Calculated properties

SrSc₄Te₆ in Cmcm, orthorhombic was studied in r2SCAN+rVV10, where its formation energy equals -1.50 eV per atom.
AlRhF₆ in R3̄, rhombohedral was studied in r2SCAN+SOC, where its formation energy equals -2.80 eV per atom.
W2IrCu in I4/mmm was studied in PBEsol, where its formation energy equals 0.14 eV per atom.
Hf₂VC₃ in I4/mmm, tetragonal was studied in SevenNet-0 (machine-learned potential), where its formation energy equals -0.67 eV per atom.